compound & symmetry & case & theory & remark & result \\
\hline
Sc$_5$ZrPt$_6$ & Immm & - & r2SCAN & - & interband imaginary permittivity ε″ at 0.5 eV 27; interband imaginary permittivity ε″ at 0.75 eV 10; interband imaginary permittivity ε″ at 1 eV 8.5; interband imaginary permittivity ε″ at 1.25 eV 11; interband imaginary permittivity ε″ at 1.5 eV 9.4; interband imaginary permittivity ε″ at 2 eV 7.3 \\
LuCuO$_3$ & Pnma & - & r2SCAN & - & √⟨u²⟩ per Cartesian component for Lu at 0 K 0.030 Å; √⟨u²⟩ per Cartesian component for Cu at 0 K 0.036 Å; √⟨u²⟩ per Cartesian component for O at 0 K 0.053 Å \\
Na$_3$AmF$_6$ & P2$_1$/c & - & r2SCAN & - & number of 6d electrons per americium atom in filled states 1.0; barycentre of the filled part of the Am 6d band referenced to the valence band edge E$_v$ -5.40 eV; number of 5f electrons per americium atom in filled states 6.2; barycentre of the filled part of the Am 5f band referenced to the valence band edge E$_v$ -0.51 eV; number of 2p electrons per fluorine atom in filled states 5.6; barycentre of the filled part of the F 2p band referenced to the valence band edge E$_v$ -4.78 eV \\
Mg2AlO2(BO3) & Pbam & at 600 K & r2SCAN & - & median mean free path of heat carriers 13 nm; median speed of heat-carrying phonons 5.3 km/s; median phonon lifetime (heat-carrying modes) 2.0 ps \\
C$_8$H$_{10}$Cl$_2$N$_6$Zn & C2/c & - & HSE06 & - & calculated E$_g$^dir 4.10 eV; calculated electronic band gap E$_g$ with SOC included 3.93 eV \\
NaO2 & Pnnm & - & r2SCAN & - & largest local moment 0.31 μB; magnetic polarization J 0.00 T; energy advantage of parallel spin alignment over the best alternative arrangement -9 meV per magnetic atom \\
CuAg4Au4 & I4/mmm & - & r2SCAN & - & principal component of the electric field gradient at the copper site -1.01 ×10²¹ V/m²; asymmetry parameter of the electric field gradient at Cu 0.00; Cu quadrupolar coupling magnitude 5.39 MHz; position of the highest-frequency peak in the copper NQR spectrum 2.70 MHz; principal component of the electric field gradient at the silver site 2.15 ×10²¹ V/m²; asymmetry parameter of the electric field gradient at Ag 0.27 \\
La$_4$Zr$_3$O$_{12}$ & P-1 & (010) face, O termination above ZrO, from the bulk band edges & HSE06 & - & E$_{vac}$ − E$_{CBM}$ 1.57 eV \\
AlPSeS$_3$ & P1 & - & r2SCAN & - & elastic stiffness C44 27.6 GPa; elastic stiffness C55 29.2 GPa; elastic stiffness C66 15.1 GPa; elastic stiffness C14 0.7 GPa; elastic stiffness C15 -0.9 GPa; elastic stiffness C16 1.2 GPa \\
SrCaSb & I4/mmm & holes & HSE06+SOC & - & S at carrier concentration 1e+18 cm⁻³ and T = 300 K 660 μV K⁻¹; S at carrier concentration 1e+19 cm⁻³ and T = 300 K 462 μV K⁻¹; S at carrier concentration 1e+20 cm⁻³ and T = 300 K 266 μV K⁻¹; S at carrier concentration 1e+21 cm⁻³ and T = 300 K 79 μV K⁻¹ \\
YAlO$_3$ & P6$_3$cm & - & r2SCAN & - & shear modulus G 93 GPa; Young modulus 238 GPa \\
Mo$_2$PdNiSi$_2$ & F-43m & - & r2SCAN & - & calculated density 7.333 g/cm³; average nearest-neighbor distance 2.393 Å; cell parameter a 11.44 Å; average distance from the Pd site to its 8 nearest neighbors 2.553 Å \\
ordered SrSe$_{0.5}$S$_{2.5}$ & P1 & - & LDA & doubtful: it includes the strain energy of another functional's geometry & E$_{mix}$ (ref. SrSe$_3$ and SrS$_3$, both Pc) -1.381 meV/atom \\
ScAuAl$_2$ & Cmcm & - & r2SCAN & - & absorptive part ε$_2$ of the interband dielectric function averaged from 800 to 2500 nm 28 \\
BaSrCa2Au & P4/mmm & - & r2SCAN & - & bare intraband plasma frequency ħω_p 2.92 eV; minimum Drude plasma frequency over polarization directions 2.76 eV; energy of the lowest-lying plasmon 3.80 eV; energy width of the transparent range above the plasmon 0.18 eV; negative of the ratio of the real to the imaginary part of the permittivity at 633 nm 1.2; opaque-surface solar absorptance α$_{sol}$ 35 % \\
InGa$_3$AlP$_5$ & R3m & in the InGa$_3$AlAs$_5$ lattice & PBEsol & - & minimum optical phonon frequency ω$_{min}$ at the Γ point (imaginary modes negative) 49.86 cm⁻¹ \\
UIn3Na3Se8 & R-3m & - & r²SCAN+rVV10 & - & ΔE$_{hull}$ 41 meV/atom; cohesive energy of the solid 3.67 eV/atom; calculated density 5.57 g/cm³ \\
BaPtO3 & C2/m & - & r2SCAN & - & ΔE$_{hull}$ 24 meV/atom; cohesive energy of the solid 4.96 eV/atom; calculated density 8.20 g/cm³; formation energy E$_f$ calculated with spin–orbit coupling (SOC) -1.729 eV/atom \\
Ta3Mo & Immm & - & r2SCAN & - & shear modulus G 72 GPa; Young modulus 194 GPa \\
Sc$_6$WO$_{12}$ & R-3 & substitutional C on the O site (CO), frac. coords [0.02, 0.18, 0.88], Wyckoff symbol 18f & HSE06 & further charges may be stable & charge-state transition level (4+/0) referenced to the VBM 2.87 eV; charge-state transition level (4+/0) under the CBM 1.79 eV; charge-state transition level (0/2-) referenced to the VBM 3.07 eV; charge-state transition level (0/2-) under the CBM 1.59 eV \\
silicon(100) with a pentatantalum trisilicide overlayer, with S segregated at the interface & - & - & r²SCAN with HSE06 band edges & this method failed its lab check & n-type Schottky barrier height 0.50 eV; p-type Schottky barrier height 0.62 eV \\
Si$_{62}$N$_7$O$_7$H$_{24}$ glass (at.%, 2.322 g/cm3) & - & - & r²SCAN+rVV10 & a learned potential made the glass & vibrational specific heat (harmonic, T = 500 K) 0.998 J/(g K); vibrational specific heat (harmonic, T = 600 K) 1.05 J/(g K) \\
hexagonal MoTe$_2$ & - & -1.5% strain along the [1-100] axis, no transverse cell relaxation & r²SCAN+rVV10 & - & minimum optical phonon frequency ω$_{min}$ at the Γ point (imaginary modes negative) 24.49 cm⁻¹ \\
non-crystalline Co$_{72}$Si$_{18}$B$_{10}$ (at.%) & - & - & r2SCAN & a learned potential made the glass & mass density (ρ) 7.776 g/cm³; mean coordination 12.2; average bond length 2.451 Å; formation energy per atom (E$_{form}$) -0.0732 eV/atom \\
KMg2Cd2As3 & R-3m & - & HSE06 & - & m$_e$* 0.09 m₀ \\
Mg$_{13}$Fe & C2/m & - & r2SCAN & - & DOS at E$_F$ 0.40 per eV per atom \\
Ga2SbS4 & P4/nnc & - & r2SCAN & - & valence-band hole effective mass within the ab plane 1.9 m₀; hole effective mass along the c axis 5.1 m₀ \\
ordered SnTe$_{0.2}$S$_{0.8}$ & C2/m & - & HSE06 & - & calculated E$_g$ 0.00 eV \\
SrPt$_5$Sb$_2$ & Immm & - & r2SCAN & - & bare intraband plasma frequency ħω_p 3.60 eV; minimum Drude plasma frequency over polarization directions 3.37 eV; energy of the lowest-lying plasmon 12.47 eV; negative of the ratio of the real to the imaginary part of the permittivity at 633 nm 0.25; opaque-surface solar absorptance α$_{sol}$ 41 %; luminous transmittance of a 10 nm thick film 30 % \\
WCrNi & Imma & (010) biaxial strain, ε = -1% & optPBE-vdW & - & electronic density of states near the Fermi level (within about 0.2 eV) 1.163 states/eV per atom; energy difference ΔE with respect to the unstrained lattice 3.209 meV/atom; average in-plane stress (tensile positive) -4.013 GPa \\
La$_2$PtO$_2$ & I4/mmm & - & r²SCAN+SOC & - & SOC-induced valence-band spin splitting 0.00 meV; VB spin-splitting coefficient α 0.00 eV Å; conduction-electron spin splitting 0.00 meV; spin-splitting strength α in the conduction band 0.00 eV Å \\
Sc$_4$SbTe$_4$ & C2/m & - & Eliashberg theory (on r²SCAN's linear response, with PBEsol's spin-orbit correction) & - & electronic heat capacity coefficient calculated with r2SCAN, after any correction for spin-orbit interaction 7.93 mJ/(mol K²); anisotropic Eliashberg T$_c$ (r2SCAN, with any spin-orbit correction) 0.0 K; electron-phonon interaction constant λ 0.18; superconducting transition temperature from isotropic Eliashberg theory 0.0 K; electron–phonon coupling constant times mean square phonon energy (r2SCAN, including any spin–orbit correction) 67 meV²; Allen-Dynes logarithmic average frequency ω$_{ln}$ (r2SCAN, any SOC correction included) 15.9 meV \\